Calculated properties

- Mn3NbO6 [No. 15]: DFT (r2SCAN) volume of the unit cell (Z = 8) 920.8 Å³, volume per atom 11.51 Å³
- CaN2Cl2 [No. 12]: optB86b-vdW volume of the unit cell (Z = 2) 252.5 Å³
- Ni2AlB3 [No. 194]: DFT (r2SCAN) volume of the unit cell 108.2 Å³, number of formula units Z 2
- MnO2 [No. 166]: r2SCAN+U+rVV10 volume of the unit cell (hexagonal axes, Z = 3) 103.6 Å³, volume per atom 11.51 Å³